We ran r²SCAN on TaHfW2 in Fm-3m (on the lattice of TaNbW2) and found that its average nearest-neighbour interatomic distance is 2.797 Å and its average distance from the Hf site to its 8 nearest neighbors is 2.797 Å.

When beta-WB in Cmcm (+1% uniaxial strain along [001], other dimensions held) is calculated with r²SCAN, the average nearest-neighbour interatomic distance is 2.104 Å, the shortest W–neighbor distance in the first coordination shell is 2.331 Å and the longest W–neighbour distance in the first coordination sphere is 2.487 Å.

When Ta2Co2Al in P4/mbm (+3% biaxial strain in the (001) plane, other dimensions held) is calculated with r²SCAN, the average nearest-neighbour interatomic distance is 2.569 Å, the shortest Co–neighbor distance in the first coordination shell is 2.521 Å and the longest Co–neighbour distance in the first coordination sphere is 2.763 Å.

We ran PBEsol on a (110) thin film of Sc4RhGa3 (~9 Å thick, outermost Ga replaced by Al) and found that its average nearest-neighbour interatomic distance is 2.789 Å, its out-of-plane distance between the outermost atoms is 7.299 Å and its nearest-neighbour distance from a substitution site to the rest of the slab is 2.857 Å.

When Bi2O2Te in I4/mmm (+3% strain along [001], no Poisson relaxation) is calculated with r²SCAN, the average nearest-neighbour interatomic distance is 2.577 Å, the shortest Bi–neighbor distance in the first coordination shell is 2.349 Å and the longest Bi–neighbour distance in the first coordination sphere is 2.349 Å.

When Ir2SnPb7 in Cm (+1.5% biaxial strain in the (001) plane, other dimensions held) is calculated with r²SCAN, the average nearest-neighbour interatomic distance is 2.856 Å, the shortest Sn–neighbor distance in the first coordination shell is 2.726 Å and the longest Sn–neighbour distance in the first coordination sphere is 2.726 Å.

When a (010)-oriented Zr3C2O surface in C2/m (14.7 Å thick film) is calculated with r²SCAN, the average nearest-neighbour interatomic distance is 2.252 Å, the vertical distance between the film's topmost and bottommost nuclei is 13.15 Å and the minimum interatomic distance is 2.182 Å.

We ran r²SCAN on HfWTi2Si4 in Pm (in the unit cell of HfZrTi2Si4) and found that its average nearest-neighbour interatomic distance is 2.536 Å and its average distance from the W site to its 7 nearest neighbors is 2.707 Å.

When a (110)-oriented TaW2Mo surface in F-43m (11.2 Å thick film) is calculated with r²SCAN, the average nearest-neighbour interatomic distance is 2.708 Å, the vertical distance between the film's topmost and bottommost nuclei is 9.030 Å and the minimum interatomic distance is 2.649 Å.

We ran r²SCAN on BaAu2AlGa in Pmm2 ([010]–[001] shear strain: +1.2%) and found that its average nearest-neighbour interatomic distance is 2.811 Å, its shortest Au–neighbor distance in the first coordination shell is 2.618 Å and its longest Au–neighbour distance in the first coordination sphere is 2.711 Å.

We ran r²SCAN on Ta2CrCo in Fm-3m (in the unit cell of Ta2CrRu) and found that its average nearest-neighbour interatomic distance is 2.701 Å and its average distance from the Co site to its 8 nearest neighbors is 2.701 Å.

We ran r²SCAN on L1₂-ordered Pt3Ag ((001) plane strained biaxially by +2.4%, remaining dimensions unchanged) and found that its average nearest-neighbour interatomic distance is 2.840 Å, its shortest Ag–neighbor distance in the first coordination shell is 2.840 Å and its longest Ag–neighbour distance in the first coordination sphere is 2.874 Å.

We ran r²SCAN on V2Sn in I4/mmm ((100) plane strained biaxially by +2%, remaining dimensions unchanged) and found that its average nearest-neighbour interatomic distance is 2.666 Å, its shortest Sn–neighbor distance in the first coordination shell is 2.829 Å and its longest Sn–neighbour distance in the first coordination sphere is 2.879 Å.

When Rh5Cu2 in Immm (+2.4% strain along [001], no Poisson relaxation) is calculated with r²SCAN, the average nearest-neighbour interatomic distance is 2.661 Å, the shortest Rh–neighbor distance in the first coordination shell is 2.659 Å and the longest Rh–neighbour distance in the first coordination sphere is 2.727 Å.

When BeZn3S2Se2 in Cmm2 (+1% biaxial strain in the (001) plane, other dimensions held) is calculated with r²SCAN, the average nearest-neighbour interatomic distance is 2.270 Å, the shortest Be–neighbor distance in the first coordination shell is 2.172 Å and the longest Be–neighbour distance in the first coordination sphere is 2.278 Å.

We ran PBEsol on a (001) thin film of SrZn (~12 Å thick, outermost Zn replaced by Cd) and found that its average nearest-neighbour interatomic distance is 2.962 Å, its out-of-plane distance between the outermost atoms is 10.80 Å and its nearest-neighbour distance from a substitution site to the rest of the slab is 2.699 Å.

When Ta2Mo5 in R-3m (+2% biaxial strain in the (10-10) plane, other dimensions held) is calculated with r²SCAN, the average nearest-neighbour interatomic distance is 2.739 Å, the shortest Ta–neighbor distance in the first coordination shell is 2.765 Å and the longest Ta–neighbour distance in the first coordination sphere is 3.233 Å.

When TiSe in P-6m2 (in the unit cell of TiS) is calculated with r²SCAN, the average nearest-neighbour interatomic distance is 2.477 Å and the average distance from the Se site to its 6 nearest neighbors is 2.477 Å.

When Zr4CdGa in I422 (+2% strain along [110], no Poisson relaxation) is calculated with r²SCAN, the average nearest-neighbour interatomic distance is 2.867 Å, the shortest Ga–neighbor distance in the first coordination shell is 2.665 Å and the longest Ga–neighbour distance in the first coordination sphere is 2.999 Å.

When ZnTlAlSe3Te in P1 ((001) plane strained biaxially by -1.5%, remaining dimensions unchanged) is calculated with HSE06, the average nearest-neighbour interatomic distance is 2.480 Å, the shortest Se–neighbor distance in the first coordination shell is 2.397 Å and the longest Se–neighbour distance in the first coordination sphere is 2.680 Å.

When a (10-10)-oriented BaGa5 surface in P6/mmm (7.9 Å thick film) is calculated with r²SCAN, the average nearest-neighbour interatomic distance is 2.759 Å, the vertical distance between the film's topmost and bottommost nuclei is 6.363 Å and the minimum interatomic distance is 2.513 Å.

When La2MnO4 in Cmce (in the unit cell of La2CuO4) is calculated with PBEsol, the average nearest-neighbour interatomic distance is 2.138 Å and the average distance from the Mn site to its 4 nearest neighbors is 1.897 Å.

When Sc3HfAl2C2 in P3m1 (in the unit cell of Sc3HfSn2C2) is calculated with r²SCAN, the average nearest-neighbour interatomic distance is 2.489 Å and the average distance from the Al site to its 12 nearest neighbors is 3.240 Å.

We ran r²SCAN on a (110)-oriented Hf2Au3 surface in P4/nmm (9.9 Å thick film) and found that its average nearest-neighbour interatomic distance is 2.810 Å, its vertical distance between the film's topmost and bottommost nuclei is 7.665 Å and its minimum interatomic distance is 2.728 Å.

We ran r²SCAN on a (001)-oriented NbW6Mo5 surface in Immm (20.1 Å thick film) and found that its average nearest-neighbour interatomic distance is 2.705 Å, its vertical distance between the film's topmost and bottommost nuclei is 17.86 Å and its minimum interatomic distance is 2.651 Å.

We ran r2SCAN+rVV10 on Mo2Zr2S5Te3 in P3m1 (in the unit cell of Mo2W2S5Te3) and found that its average nearest-neighbour interatomic distance is 2.544 Å and its average distance from the Zr site to its 6 nearest neighbors is 2.629 Å.

We ran HSE06 on the (11-20) surface of GaAlPAs in P3m1 (7.8 Å film) and found that its average nearest-neighbour interatomic distance is 2.352 Å, its vertical distance between the film's topmost and bottommost nuclei is 6.481 Å and its minimum interatomic distance is 2.300 Å.

We ran r²SCAN on A15 Ta3Au in Pm-3n (+1% uniaxial strain along [001], other dimensions held) and found that its average nearest-neighbour interatomic distance is 2.686 Å, its shortest Au–neighbor distance in the first coordination shell is 2.914 Å and its longest Au–neighbour distance in the first coordination sphere is 2.935 Å.

When Mg3HgZnS5 in R3m ((11-20) plane strained biaxially by +1.5%, remaining dimensions unchanged) is calculated with HSE06, the average nearest-neighbour interatomic distance is 2.454 Å, the shortest Mg–neighbor distance in the first coordination shell is 2.462 Å and the longest Mg–neighbour distance in the first coordination sphere is 2.483 Å.

When Ga4PAsSb2 in Pmm2 (in the unit cell of In4PAsSb2) is calculated with r²SCAN, the average nearest-neighbour interatomic distance is 2.700 Å and the average distance from the Ga site to its 4 nearest neighbors is 2.721 Å.

We ran r²SCAN on a (101)-oriented Mo2Ni surface in I4/mcm (9.2 Å thick film) and found that its average nearest-neighbour interatomic distance is 2.443 Å, its vertical distance between the film's topmost and bottommost nuclei is 7.599 Å and its minimum interatomic distance is 2.392 Å.

We ran r²SCAN on a (110)-oriented HfAuIn surface in I4/mmm (7.2 Å thick film) and found that its average nearest-neighbour interatomic distance is 2.808 Å, its vertical distance between the film's topmost and bottommost nuclei is 5.188 Å and its minimum interatomic distance is 2.745 Å.